DFT-HSE06 predicts that SiO$_2$/Si(110):Sb_Si, interface site, graded model (1.59×10¹⁴/cm²) (remark: another sort of site lies lower; a nearly equal site gives another shift; includes band bending; an idealized interface; this method failed its lab check) has a potential step from the dopant (rise of SiO2's bands against Si's) of -0.55 eV.